{"formula": "Heusler AlPd2Sc", "xc": "r²SCAN", "cell volume (Z = 4) [Å³]": 255.2}
{"formula": "Bi2SeSI2", "sg": "Pmc21, no. 26", "xc": "LDA", "unit cell volume (Z = 2) [Å³]": 361.5}